{"formula": "tetragonal LaCo2As2", "sg": "I4/mmm", "xc": "r2SCAN+SOC", "orbital magnetic moment of cobalt with spins along c [μB]": 0.045, "Co orbital magnetic moment (spin quantization axis along a) [μB]": 0.037}
{"formula": "trigonal AcMgOsO6", "sg": "P312", "xc": "DFT (r2SCAN)", "EFG tensor eigenvalue V_zz for O [×10²¹ V/m²]": -5.04, "quadrupole asymmetry parameter for oxygen": 0.86, "O quadrupolar coupling constant C_Q (absolute value) [MHz]": 3.12, "maximum oxygen nuclear quadrupole resonance (NQR) frequency [MHz]": 0.844}
{"formula": "orthorhombic HoRuSi", "sg": "Pnma", "xc": "DFT (r2SCAN)", "imaginary part of the dielectric constant due to interband transitions at 0.5 eV": 42, "imaginary part of the dielectric constant due to interband transitions at 0.75 eV": 31, "imaginary part of the dielectric constant due to interband transitions at 1 eV": 24, "imaginary part of the dielectric constant due to interband transitions at 1.25 eV": 22, "imaginary part of the dielectric constant due to interband transitions at 1.5 eV": 19, "imaginary part of the dielectric constant due to interband transitions at 2 eV": 18}
{"formula": "monoclinic CsInSb", "sg": "C2/m", "xc": "hybrid DFT (HSE06)", "theoretical direct band gap [eV]": 0.81, "theoretical E_gap with SO coupling [eV]": 0.49}
{"formula": "monoclinic C16H12Te2", "sg": "P2_1", "xc": "r2SCAN+D3(BJ)-ATM", "theoretical bandgap [eV]": 2.21}
{"formula": "hexagonal Cs4Na2PAs", "sg": "P-6m2", "xc": "DFT (PBEsol)", "lowest ω_opt(Γ) (< 0 if imaginary) [1/cm]": 30.14}
{"formula": "MgCoMnO4", "sg": "P2/m", "xc": "r2SCAN+U shifted to the HSE06 gap", "direct absorption edge (α = 1 μm⁻¹) [eV]": 3.02, "theoretical offset of the absorption onset above the band gap [eV]": 0.02, "direct absorption edge (α = 10 μm⁻¹) [eV]": 3.05, "direct-transition absorption coefficient α(589 nm) [per μm]": 0.00, "η_max of an ideal 0.5 μm thick solar cell (direct transitions only) [%]": 4.4}
{"formula": "Tl(NH3)2Br", "sg": "C2/c", "xc": "r2SCAN+rVV10", "m_e* (DOS) [m₀]": 2.1, "conduction band effective density of states N_c at 300 K [per cm³]": 7.8e+19, "gap to the next-higher conduction band [eV]": 0.51, "effective mass of a hole (m*_h) [m₀]": 3.7, "hole DOS mass m_dh [m₀]": 7.0, "valence band effective density of states N_v at 300 K [per cm³]": 4.7e+20}
{"formula": "(11-20) trigonal CsTlTe surface", "sg": "P3m1", "case": "film thickness 14.9 Å", "xc": "HISS+SOC", "surface EA [eV]": 1.90}
{"formula": "orthorhombic Sr3P4", "sg": "Fdd2", "case": "T/K = 300", "xc": "r2SCAN+rVV10", "κ_L along a [W/(m·K)]": 2.8, "lattice thermal conductivity κ_l in the b direction [W/(m·K)]": 2.3, "lattice thermal conductivity along the c axis [W/(m·K)]": 3.0}
{"formula": "tetragonal C9H8N2S", "sg": "P4_3", "xc": "hybrid DFT (HSE06)", "theoretical bandgap [eV]": 3.56}
{"formula": "orthorhombic Mn5Pt6Al", "sg": "Cmmm", "xc": "DFT (r2SCAN)", "magnitude of m_s(Mn) with SOC [μB]": 4.03}
{"formula": "orthorhombic Mn2Rh3Ge", "sg": "Cmmm", "xc": "r2SCAN+SOC", "MAE/V [MJ/m³]": 0.34, "E_MAE [meV per magnetic atom]": 0.088, "magnetic hardness parameter κ": 0.50, "theoretical limit of the magnetic energy product (BH)_max [kJ/m³]": 341, "spin contribution to the magnetization [T]": 1.31}
{"formula": "trigonal Au2Cu3InSn6", "sg": "P-3m1", "case": "neutral tin-site vacancy (site 2 of 3), 36-atom cell, chemical potentials of the pure elements", "xc": "r2SCAN+SOC", "remark": "doubtful: it includes the strain energy of another functional's geometry", "E_form [eV]": 1.07}
{"formula": "tetragonal Sc2TiInC", "sg": "P4/mmm", "xc": "DFT (r2SCAN)", "mean Bader charge on scandium atoms [e]": 1.53, "mean Bader charge on titanium atoms [e]": 1.26, "mean Bader charge on indium atoms [e]": -1.98, "mean Bader charge on carbon atoms [e]": -2.35}
{"formula": "tetragonal Cs2PdSe8", "sg": "I4_1/acd", "case": "based on the r²SCAN-rVV10 crystal structure", "xc": "G₀W₀@r2SCAN, plus r2SCAN's shift by spin-orbit coupling", "theoretical direct band gap [eV]": 2.20}
{"formula": "tetragonal Y2GeMoO8", "sg": "I-4", "xc": "hybrid DFT (HSE06)", "lowest ω_opt(Γ) (< 0 if imaginary) [1/cm]": 94.66}
{"formula": "tetragonal MoCo2Ti", "sg": "I4/mmm", "case": "at a pressure of 10 GPa", "xc": "DFT (PBEsol)", "DOS within ~0.2 eV of E_F [states/eV per atom]": 1.047, "average electron speed at the Fermi level [10⁵ m/s]": 3.571}
{"formula": "orthorhombic Ca2LaCuSe4", "sg": "Cmcm", "xc": "r2SCAN+rVV10", "mean Bader charge on calcium atoms [e]": 1.48, "mean Bader charge on lanthanum atoms [e]": 1.86, "mean Bader charge on copper atoms [e]": 0.32, "mean Bader charge on selenium atoms [e]": -1.28}
{"formula": "orthorhombic CsHo2Ag3Te5", "sg": "Cmcm", "xc": "r2SCAN+rVV10", "modulus of rigidity [GPa]": 19.8, "E-modulus [GPa]": 50.9, "Poisson's ratio": 0.28, "crystallographic density D_x [g cm⁻³]": 7.02, "bulk modulus (K) [GPa]": 39.0, "universal elastic anisotropy index": 0.29}
{"formula": "calcite-type AlBO3", "sg": "R-3c", "xc": "DFT (r2SCAN)", "lattice dilation term of the bandgap temperature coefficient at 300 K [meV/K]": -0.05, "band gap shift due to zero-point lattice expansion [meV]": -26, "band gap shift at 300 K due to zero-point and thermal lattice expansion [meV]": -32}
{"formula": "monoclinic CaAlSiO4F", "sg": "C2/c", "case": "boron-for-silicon substitution", "xc": "r2SCAN with HSE06 band edges", "remark": "further charges may be stable", "zero-phonon line for electron capture in charge state 0 [eV]": 5.55, "lattice relaxation energy for electron capture by the 0 charge state [eV]": 1.48, "avg. phonon energy (e⁻ capture at q = 0) [meV]": 78, "lower bound on the electron–phonon coupling strength (Huang–Rhys S) for electron capture at defect charge 0": 19.0, "classical barrier for electron capture by multiphonon emission at a center of charge 0 [eV]": 2.80, "emission maximum assuming radiative electron capture by a center of charge 0 [eV]": 4.07}
{"formula": "trigonal WMoTe2Se2", "sg": "P3m1", "xc": "hybrid DFT (HSE06)", "theoretical bandgap [eV]": 1.00}
{"formula": "cubic Ni3CoS4", "sg": "P-43m", "xc": "DFT (r2SCAN)", "μ_0M [T]": 0.13, "spin polarization at E_F [%]": 56}